Calculated properties

r²SCAN+rVV10 gives RhPS (P2<sub>1</sub>3) a volumetric mass density of 6.11 g/cm³, an E<sub>hull</sub> (compound itself excluded from the hull) of 17 meV per atom and an E<sub>coh</sub> of 5.02 eV per atom. In the lab, RhPS (pyrite type) shows a density of 6.14 g/cm³ (298 K, X-ray density).

r²SCAN predicts that SmCoGe<sub>2</sub> (Cmcm) has an axial strain ε<sub>a</sub> (%) at a volume strain of 1% of 0.42, an axial strain ε<sub>b</sub> (%) at a volume strain of 1% of 0.26 and a percent change in lattice parameter c per 1% change in volume of 0.32.

r²SCAN with HSE06 band edges gives N on Ge's site in beta-Ge3N4 (P63/m) an emission linewidth at 300 K for hole capture by the -1 charge state of 0.56 eV.

r²SCAN+U gives FeAlVO5 (C2/c) (remark: not an altermagnet) a degree of spin polarisation of a current flowing in the best direction of 0.00 %, a maximal altermagnetic spin-splitting energy of 0.00 eV and an average altermagnetic (AM) splitting of opposite-spin bands of 0.000 eV.

r²SCAN predicts that Ti<sub>6</sub>PdSb (Pm-3) has a formation energy from the elements of -0.39 eV per atom.

r²SCAN+rVV10 gives MgGa<sub>2</sub>Se<sub>2</sub>S<sub>2</sub> (R-3m) a hole effective mass in the ab plane of 1.8 m_0 and a c-axis hole effective mass of 42 m_0.

r²SCAN+rVV10 gives CsNa<sub>2</sub>Cl<sub>3</sub> (Immm) an electron DOS effective mass of 0.44 m_0, an effective density of states for electrons at T = 300 K of 7.4e+18 cm⁻³, an E<sub>CB2</sub> − E<sub>CB1</sub> of 1.35 eV, an effective mass (holes) of 2.4 m_0, a hole density-of-states effective mass of 2.3 m_0 and an effective valence band density of states (300 K) of 8.6e+19 cm⁻³.

r²SCAN predicts that BaFe<sub>2</sub>O<sub>4</sub> (Cmc2<sub>1</sub>) has a G of 32 GPa and a Young's modulus of 84 GPa.

r²SCAN gives CsPdAlF<sub>6</sub> (Pnma) (absolute temperature 300 K) a phonon thermal conductivity along the a axis of 0.93 W/mK, a lattice thermal conductivity along the b axis of 1.8 W/mK and a κ<sub>ph</sub> ∥ c of 0.85 W/mK.

r²SCAN+U predicts that CoFeO(PO<sub>4</sub>) (Pnma) has a G of 55.0 GPa, a Young's modulus of 147 GPa, a Poisson's ratio ν of 0.34, a volumetric mass density of 4.27 g/cm³, a bulk modulus of 150 GPa and a universal elastic anisotropy index of 0.89.

r²SCAN+U predicts that La2ScTiO6 (P21/c) has an elastic constant C<sub>11</sub> of 292 GPa, an elastic constant C<sub>12</sub> of 131 GPa, an elastic constant C<sub>13</sub> of 129 GPa, an elastic constant C<sub>22</sub> of 186 GPa, an elastic constant C<sub>23</sub> of 153 GPa and an elastic constant C<sub>33</sub> of 235 GPa.

r²SCAN with spin–orbit coupling gives antiperovskite Sc<sub>3</sub>InC (Pm-3m) (remark: The undoped crystal's own electrons and holes change the coefficient by 10 μV/K or more up to 10²⁰ per cm³ at 300 K, up to 10²⁰ at 600 K and up to 10²¹ at 900 K, and the second set's often at heavier doping and lower temperature too. Those values, of which some even have their sign reversed, hang on the overlap, and on giving electrons and holes the same relaxation time. r2SCAN can close a real gap. HSE06 gives these bands no gap) a 300 K conductivity-to-relaxation-time ratio (undoped) of 10 ×10¹⁸ per Ω m s, a 600 K conductivity-to-relaxation-time ratio (undoped) of 13 ×10¹⁸ per Ω m s and a 900 K conductivity-to-relaxation-time ratio (undoped) of 18 ×10¹⁸ per Ω m s.

r²SCAN gives K<sub>2</sub>BaCd<sub>2</sub>H<sub>8</sub> (R-3m) a hole effective mass in the ab plane of 1.6 m_0 and a c-axis hole effective mass of 3.2 m_0.

r²SCAN gives NbCr (Pm-3m) an average DOS within approximately ±0.4 eV of the Fermi level of 1.030 states/eV per atom.

r²SCAN gives NbW<sub>4</sub>Mo<sub>5</sub> (P4/mmm) a minimum tungsten–molybdenum bond distance d<sub>min</sub> of 2.73 Å and a minimum niobium–molybdenum bond distance d<sub>min</sub> of 2.78 Å.

r²SCAN+rVV10 with HSE06 band edges predicts that the V<sub>Na</sub> defect in KNaTe (Pnma) (remark: further charges may be stable) has a charge-state transition level (0/−1) referenced to the VBM of 0.73 eV and a charge-state transition level (0/−1) under the CBM of 2.16 eV.

r²SCAN predicts that V<sub>2</sub>MnPd<sub>8</sub> (001) (C2/m) (11.7 Å thick film) has an average DOS within approximately ±0.2 eV of the Fermi level of 0.770 states/eV per atom, a spin polarization near E<sub>F</sub> of 49.49 % and a maximum spin magnetic moment on a single atom of 4.286 Bohr magnetons.

r²SCAN+rVV10 predicts that C<sub>13</sub>H<sub>19</sub>NO<sub>5</sub> (P2<sub>1</sub>) has a formation energy from the elements of -0.27 eV per atom.

HSE06+D3(BJ) gives Ag<sub>2</sub>HfCl<sub>6</sub> (R-3) a computed bandgap of 4.53 eV.

r²SCAN predicts that Y<sub>4</sub>Po<sub>3</sub>Te (Pm-3m) has a formation energy from the elements of -1.23 eV per atom.

r²SCAN+U predicts that CrSn(PO<sub>4</sub>)<sub>2</sub> (P2<sub>1</sub>/m) (absolute temperature 600 K) has a phonon thermal conductivity along the a axis of 2.3 W/mK, a lattice thermal conductivity along the b axis of 2.4 W/mK and a κ<sub>ph</sub> ∥ c of 2.3 W/mK.

r²SCAN+U+rVV10 predicts that K2WBr2Cl4 (I4/m) has an electron band mass of 2.20 m_0.

r²SCAN with spin–orbit coupling predicts that electrons as charge carriers in InTaO<sub>3</sub> (C2/m) has a 300 K Seebeck coefficient when doped to 1e+18 carriers per cubic centimeter of -496 uV/K, a 300 K Seebeck coefficient when doped to 1e+19 carriers per cubic centimeter of -300 uV/K, a 300 K Seebeck coefficient when doped to 1e+20 carriers per cubic centimeter of -128 uV/K and a 300 K Seebeck coefficient when doped to 1e+21 carriers per cubic centimeter of -50 uV/K.

r²SCAN with spin–orbit coupling gives electrons as charge carriers in PbZrO<sub>3</sub> (P4mm) a 600 K Seebeck coefficient when doped to 1e+18 carriers per cubic centimeter of -461 uV/K, a 600 K Seebeck coefficient when doped to 1e+19 carriers per cubic centimeter of -266 uV/K and a 600 K Seebeck coefficient when doped to 1e+20 carriers per cubic centimeter of -101 uV/K.

r²SCAN+rVV10 gives ordered EuI<sub>0.5</sub>Br<sub>1.5</sub> (P6<sub>3</sub>mc) an effective valence band density of states (300 K) of 2.2e+21 cm⁻³ and a splitting between the top valence band and the next same-spin band of 0.00 eV.

r²SCAN gives Ag<sub>3</sub>O (P-31m) a r²SCAN adhesion energy per unit area on aluminum (001) of 3.08 J m-2, an interfacial energy with Al(001) (r2SCAN) of -1.13 J m-2 and a wetting ratio W<sub>ad</sub>/2γ with Al(001) (r²SCAN) of 1.43.

r²SCAN+rVV10 with HSE06 band edges predicts that the Se<sub>As</sub> defect in In<sub>3</sub>AsSe<sub>6</sub> (P-1) has a number of singly occupied orbitals in the +1 charge state of 0.00, a number of singly occupied orbitals in the 0 charge state of 1 and a number of singly occupied orbitals in the -1 charge state of 0.00.

r²SCAN gives Na<sub>6</sub>CoS<sub>4</sub> (0001) (P6<sub>3</sub>mc) (terminated by half a layer of Na, with 3 Na and S beneath and, on the other side, terminated by half a layer of Na, with Co beneath) a surface energy γ̄ (mean of top and bottom surfaces) of 0.49 J m-2 and an average isotropic surface stress (positive = tensile) of -0.1 N/m.

r²SCAN+rVV10 predicts that C30H18O6 (P-1) has an energy above hull (E<sub>hull</sub>) of 328 meV per atom, an E<sub>coh</sub> of 5.44 eV per atom and a volumetric mass density of 1.51 g/cm³.

r²SCAN+rVV10 predicts that C34H32Cl4CuN6O2 (P-1) has an average Bader charge of N of -0.54 e, an average Bader charge of H of 0.07 e, an average Bader charge of Cu of 1.05 e, an average Bader charge of C of 0.11 e, an average Bader charge of O of -1.12 e and an average Bader charge of Cl of -0.45 e.

r²SCAN predicts that Cs<sub>2</sub>AgMgF<sub>6</sub> (P4/mmm) has a cell volume per atom of 16.1 Å^3/atom.

r²SCAN+rVV10 predicts that AuSb2As2 (C2/m) has a minimum gold–arsenic bond distance d<sub>min</sub> of 2.61 Å and a minimum antimony–arsenic bond distance d<sub>min</sub> of 2.70 Å.